Computed values

At the r²SCAN level, Ni3Sb2S2 (I2_13, cubic) shows a Ni-3d N(EF) per eV per Ni atom of 0.26, a Sb-5s N(EF) per eV per Sb atom of 0.045, a Sb-5p N(EF) per eV per Sb atom of 0.28 and a S-3p N(EF) per eV per S atom of 0.16. According to r²SCAN, HfZr2Co4As4 (Pm, monoclinic) has a Hf-5d N(EF) per eV per Hf atom of 0.44, a Zr-4d N(EF) per eV per Zr atom of 0.31, a Co-3d N(EF) per eV per Co atom of 0.63, an As-4s N(EF) per eV per As atom of 0.008 and an As-4p N(EF) per eV per As atom of 0.080. According to r²SCAN, Sc2PdAu (P4/mmm, tetragonal) has a Sc-3d N(EF) per eV per Sc atom of 0.75, a Pd-4d N(EF) per eV per Pd atom of 0.21 and an Au-5d N(EF) per eV per Au atom of 0.10. At the r²SCAN level, Zr3Ti2In3 (P6_3/mcm, hexagonal) shows a Zr-4d N(EF) per eV per Zr atom of 0.87, a Ti-3d N(EF) per eV per Ti atom of 0.85, an In-5s N(EF) per eV per In atom of 0.005 and an In-5p N(EF) per eV per In atom of 0.16. At the r²SCAN+rVV10 level, Ba2PtAuN (P4/mmm, tetragonal) shows a Ba-5d N(EF) per eV per Ba atom of 0.45, a Pt-5d N(EF) per eV per Pt atom of 0.29, an Au-5d N(EF) per eV per Au atom of 0.027 and a N-2p N(EF) per eV per N atom of 0.25. According to r²SCAN+rVV10, Ba2ScGeS5 (Cmc2_1, orthorhombic) has a Ba-5d N(EF) per eV per Ba atom of 0.008, a Sc-3d N(EF) per eV per Sc atom of 0.043, a Ge-4s N(EF) per eV per Ge atom of 0.10, a Ge-4p N(EF) per eV per Ge atom of 0.049 and a S-3p N(EF) per eV per S atom of 0.026. At the r²SCAN level, LaNiPdZn (R3m, rhombohedral) shows a La-5d N(EF) per eV per La atom of 0.60, a La-4f N(EF) per eV per La atom of 0.066, a Ni-3d N(EF) per eV per Ni atom of 0.44, a Pd-4d N(EF) per eV per Pd atom of 0.15 and a Zn-3d N(EF) per eV per Zn atom of 0.015. At the r²SCAN level, Y2MnC4 (P-1) shows an Y-4d N(EF) per eV per Y atom of 0.23, a Mn-3d N(EF) per eV per Mn atom of 0.57 and a C-2p N(EF) per eV per C atom of 0.16.